First-principles data

SrMoSe$_4$ (space group I4$_1$/a, tetragonal) | DFT-PBE (remark: doubtful: it includes the strain energy of another functional's geometry) | formation energy from the elements -0.8 eV atom⁻¹